First-principles data

Calculations on Au2ZnGeS4 [I-42m] with r²SCAN+D3(BJ)-ATM yield a conventional cell volume (Z = 2) of 334.6 Å³.
Calculations on MgSO4 (magnesium sulfate) [I-4] with HSE06 yield a conventional cell volume of 212.6 Å³ and a number of atoms in the cell of 12.